DFT results

Calculations on In2Pt3Pd3 [Pmmm, no. 47] with r2SCAN yield an In 5p orbital occupancy per atom of 2.0 and a centre of gravity of the occupied In 5p states with respect to the Fermi energy of -4.13 eV. With r2SCAN+rVV10, we obtain for SrKSbS4 [P2_1/m, no. 11] a K 3p orbital occupancy per atom of 6.0, a centroid of the occupied K 3p PDOS (E_VBM = 0) of -12.79 eV, a Sb 5s orbital occupancy per atom of 1.3, a centroid of the occupied Sb 5s PDOS (E_VBM = 0) of -10.50 eV, a Sb 5p orbital occupancy per atom of 2.6 and a S 3p orbital occupancy per atom of 4.9. Calculations on NbTi5O12 [C2/m, no. 12] with r2SCAN+U yield a Ti 3d orbital occupancy per atom of 1.9, a centre of gravity of the occupied Ti 3d states with respect to the Fermi energy of -5.92 eV, a Nb 4d orbital occupancy per atom of 2.5, a centre of gravity of the occupied Nb 4d states with respect to the Fermi energy of -6.68 eV, an O 2p orbital occupancy per atom of 4.9 and a centre of gravity of the occupied O 2p states with respect to the Fermi energy of -5.37 eV. With r2SCAN, we obtain for NiSn4 [P4/mmm] a Ni 3d orbital occupancy per atom of 8.9, a centre of gravity of the occupied Ni 3d states with respect to the Fermi energy of -2.25 eV, a Sn 5s orbital occupancy per atom of 1.5, a centre of gravity of the occupied Sn 5s states with respect to the Fermi energy of -7.44 eV, a Sn 5p orbital occupancy per atom of 2.5 and a centre of gravity of the occupied Sn 5p states with respect to the Fermi energy of -3.60 eV. Calculations on UMgF5 [C2/c, no. 15] with r2SCAN+U yield a U 6d orbital occupancy per atom of 0.9, a centroid of the occupied U 6d PDOS (E_VBM = 0) of -7.53 eV, a U 5f orbital occupancy per atom of 3.2, a centroid of the occupied U 5f PDOS (E_VBM = 0) of -0.19 eV, a F 2p orbital occupancy per atom of 5.6 and a centroid of the occupied F 2p PDOS (E_VBM = 0) of -6.94 eV. Calculations on Ga2Nb2Hf [P4/mbm, no. 127] with r2SCAN yield a Hf 5d orbital occupancy per atom of 2.9, a centre of gravity of the occupied Hf 5d states with respect to the Fermi energy of -1.55 eV, a Nb 4d orbital occupancy per atom of 4.3, a centre of gravity of the occupied Nb 4d states with respect to the Fermi energy of -1.68 eV, a Ga 4s orbital occupancy per atom of 1.0 and a centre of gravity of the occupied Ga 4s states with respect to the Fermi energy of -6.93 eV. Calculations on Zn4Cu7Pt [P-1, no. 2] with r2SCAN yield a Pt 5d orbital occupancy per atom of 9.3, a centre of gravity of the occupied Pt 5d states with respect to the Fermi energy of -3.52 eV, a Cu 3d orbital occupancy per atom of 9.8, a centre of gravity of the occupied Cu 3d states with respect to the Fermi energy of -3.15 eV, a Zn 3d orbital occupancy per atom of 10 and a centre of gravity of the occupied Zn 3d states with respect to the Fermi energy of -7.80 eV. Calculations on V2TeSe3 [P-6m2, no. 187] with r2SCAN+rVV10 yield a V 3d orbital occupancy per atom of 3.8, a centre of gravity of the occupied V 3d states with respect to the Fermi energy of -2.18 eV, a Te 5s orbital occupancy per atom of 1.8, a centre of gravity of the occupied Te 5s states with respect to the Fermi energy of -11.29 eV, a Te 5p orbital occupancy per atom of 4.2 and a centre of gravity of the occupied Te 5p states with respect to the Fermi energy of -3.03 eV. With r2SCAN, we obtain for PtCdPb2O6 [Cmmm, no. 65] a Pt 5d orbital occupancy per atom of 8.1, a centre of gravity of the occupied Pt 5d states with respect to the Fermi energy of -2.39 eV, an O 2p orbital occupancy per atom of 4.9 and a centre of gravity of the occupied O 2p states with respect to the Fermi energy of -3.84 eV. Calculations on CdNpTiO6 [P-31c] with r2SCAN+U yield a Cd 4d orbital occupancy per atom of 9.9, a centroid of the occupied Cd 4d PDOS (E_VBM = 0) of -6.35 eV, a Np 6d orbital occupancy per atom of 1.6, a centroid of the occupied Np 6d PDOS (E_VBM = 0) of -3.51 eV, a Np 5f orbital occupancy per atom of 3.5 and a centroid of the occupied Np 5f PDOS (E_VBM = 0) of -1.45 eV. Calculations on CuPt2Mg [Cmmm, no. 65] with r2SCAN yield a Pt 5d orbital occupancy per atom of 9.3, a centre of gravity of the occupied Pt 5d states with respect to the Fermi energy of -3.10 eV, a Cu 3d orbital occupancy per atom of 9.7 and a centre of gravity of the occupied Cu 3d states with respect to the Fermi energy of -2.39 eV. With r2SCAN+U, we obtain for CoKP3O9 [P-6c2, no. 188] an O 2p orbital occupancy per atom of 5.1 and a centroid of the occupied O 2p PDOS (E_VBM = 0) of -4.04 eV. Calculations on MnZnAsO6 [P-31c, no. 163] with r2SCAN+U yield a Zn 3d orbital occupancy per atom of 9.9, a centre of gravity of the occupied Zn 3d states with respect to the Fermi energy of -4.16 eV, a Mn 3d orbital occupancy per atom of 4.8, a centre of gravity of the occupied Mn 3d states with respect to the Fermi energy of -3.99 eV, an As 4s orbital occupancy per atom of 0.6 and a centre of gravity of the occupied As 4s states with respect to the Fermi energy of -9.40 eV. With r2SCAN, we obtain for Ir2ZnIn2 [C2/c] an Ir 5d orbital occupancy per atom of 8.2, a centre of gravity of the occupied Ir 5d states with respect to the Fermi energy of -2.47 eV, a Zn 3d orbital occupancy per atom of 9.9, a centre of gravity of the occupied Zn 3d states with respect to the Fermi energy of -7.23 eV, an In 5s orbital occupancy per atom of 1.2 and a centre of gravity of the occupied In 5s states with respect to the Fermi energy of -5.99 eV. With r2SCAN+rVV10, we obtain for C11H10O5 [P2_1, no. 4] a C 2p orbital occupancy per atom of 2.6, a centroid of the occupied C 2p PDOS (E_VBM = 0) of -4.86 eV, a H 1s orbital occupancy per atom of 0.6, a centroid of the occupied H 1s PDOS (E_VBM = 0) of -5.25 eV, an O 2p orbital occupancy per atom of 4.6 and a centroid of the occupied O 2p PDOS (E_VBM = 0) of -4.13 eV. Calculations on C10H8Cl4N2Zn [P-1, no. 2] with r2SCAN+rVV10 yield a N 2p orbital occupancy per atom of 3.6, a centroid of the occupied N 2p PDOS (E_VBM = 0) of -4.35 eV, a H 1s orbital occupancy per atom of 0.7, a centroid of the occupied H 1s PDOS (E_VBM = 0) of -5.62 eV, a Zn 3d orbital occupancy per atom of 10 and a centroid of the occupied Zn 3d PDOS (E_VBM = 0) of -4.54 eV. Calculations on InAuTm [P-62m, no. 189] with r2SCAN yield an In 5p orbital occupancy per atom of 2.5 and a centre of gravity of the occupied In 5p states with respect to the Fermi energy of -2.99 eV. Calculations on Mn3Sr4O8Cl2 [I4/mmm, no. 139] with r2SCAN+U yield a Mn 3d orbital occupancy per atom of 4.9, a centroid of the occupied Mn 3d PDOS (E_VBM = 0) of -4.07 eV, an O 2p orbital occupancy per atom of 5.2, a centroid of the occupied O 2p PDOS (E_VBM = 0) of -2.91 eV, a Cl 3p orbital occupancy per atom of 5.7 and a centroid of the occupied Cl 3p PDOS (E_VBM = 0) of -3.52 eV. Calculations on C13H13ClFNO6 [P2_1, no. 4] with r2SCAN+rVV10 yield a N 2p orbital occupancy per atom of 1.9, a centroid of the occupied N 2p PDOS (E_VBM = 0) of -7.79 eV, a Cl 3p orbital occupancy per atom of 5.1, a centroid of the occupied Cl 3p PDOS (E_VBM = 0) of -2.74 eV, a F 2p orbital occupancy per atom of 5.3 and a centroid of the occupied F 2p PDOS (E_VBM = 0) of -5.36 eV. Calculations on Ir5Ca2B4 [Fmmm, no. 69] with r2SCAN yield an Ir 5d orbital occupancy per atom of 8.0, a centre of gravity of the occupied Ir 5d states with respect to the Fermi energy of -3.32 eV, a B 2p orbital occupancy per atom of 2.6 and a centre of gravity of the occupied B 2p states with respect to the Fermi energy of -4.32 eV. With r2SCAN, we obtain for GaFeVC [P-3m1, no. 164] a Ga 4p orbital occupancy per atom of 2.3, a centre of gravity of the occupied Ga 4p states with respect to the Fermi energy of -3.96 eV, a C 2p orbital occupancy per atom of 3.3 and a centre of gravity of the occupied C 2p states with respect to the Fermi energy of -5.22 eV. With r2SCAN, we obtain for Au2CuLa3 [Cmmm, no. 65] an Au 5d orbital occupancy per atom of 9.5 and a centre of gravity of the occupied Au 5d states with respect to the Fermi energy of -4.91 eV. With r2SCAN+U, we obtain for Cs2MnAsO7C [P2_1/m, no. 11] a Cs 5p orbital occupancy per atom of 6.0, a centroid of the occupied Cs 5p PDOS (E_VBM = 0) of -6.22 eV, a Mn 3d orbital occupancy per atom of 4.9, a centroid of the occupied Mn 3d PDOS (E_VBM = 0) of -3.16 eV, a C 2p orbital occupancy per atom of 1.4 and a centroid of the occupied C 2p PDOS (E_VBM = 0) of -6.32 eV. With r2SCAN+rVV10, we obtain for La6Bi3SbTe2 [C2/m] a La 5d orbital occupancy per atom of 2.0, a La 4f orbital occupancy per atom of 0.2, a centre of gravity of the occupied La 4f states with respect to the Fermi energy of -1.89 eV, a Bi 6s orbital occupancy per atom of 1.6, a centre of gravity of the occupied Bi 6s states with respect to the Fermi energy of -10.79 eV and a Bi 6p orbital occupancy per atom of 3.7. With r2SCAN+rVV10, we obtain for Sc7PtBr12 [R-3, no. 148] a Pt 5d orbital occupancy per atom of 8.7, a centroid of the occupied Pt 5d PDOS (E_VBM = 0) of -4.40 eV, a Sc 3d orbital occupancy per atom of 1.7, a centroid of the occupied Sc 3d PDOS (E_VBM = 0) of -2.98 eV, a Br 4p orbital occupancy per atom of 5.4 and a centroid of the occupied Br 4p PDOS (E_VBM = 0) of -5.23 eV. Calculations on HfNbCAs [P63mc] with r2SCAN yield a Hf 5d orbital occupancy per atom of 3.0, a Nb 4d orbital occupancy per atom of 4.1, a centre of gravity of the occupied Nb 4d states with respect to the Fermi energy of -3.29 eV, a C 2p orbital occupancy per atom of 3.3, a centre of gravity of the occupied C 2p states with respect to the Fermi energy of -3.97 eV and an As 4s orbital occupancy per atom of 1.5. Calculations on HfRbSe2F [P2_1/m, no. 11] with r2SCAN+rVV10 yield a F 2p orbital occupancy per atom of 5.6 and a centroid of the occupied F 2p PDOS (E_VBM = 0) of -5.30 eV. With r2SCAN, we obtain for KRbF3 [Imma, no. 74] a Rb 4p orbital occupancy per atom of 6.0, a centroid of the occupied Rb 4p PDOS (E_VBM = 0) of -7.57 eV, a K 3p orbital occupancy per atom of 6.0, a centroid of the occupied K 3p PDOS (E_VBM = 0) of -10.39 eV, a F 2p orbital occupancy per atom of 5.6 and a centroid of the occupied F 2p PDOS (E_VBM = 0) of -1.69 eV. With r2SCAN, we obtain for TaTeO5 [P1, no. 1] an O 2p orbital occupancy per atom of 4.9 and a centroid of the occupied O 2p PDOS (E_VBM = 0) of -3.05 eV. With r2SCAN+U, we obtain for NiZnP2O7 [P-1, no. 2] an O 2p orbital occupancy per atom of 5.1 and a centroid of the occupied O 2p PDOS (E_VBM = 0) of -3.33 eV. Calculations on GaRhLa3 [C2/m, no. 12] with r2SCAN yield a Ga 4s orbital occupancy per atom of 1.2, a centre of gravity of the occupied Ga 4s states with respect to the Fermi energy of -6.02 eV, a Ga 4p orbital occupancy per atom of 2.1 and a centre of gravity of the occupied Ga 4p states with respect to the Fermi energy of -1.62 eV. With r2SCAN, we obtain for AmBa4O5 [I4, no. 79] an O 2p orbital occupancy per atom of 5.2 and a centre of gravity of the occupied O 2p states with respect to the Fermi energy of -3.86 eV.